First-principles data

## Rb3TaBr2F6 in C2/m
r²SCAN results
E(VB) − E(VB−1): 0.16 eV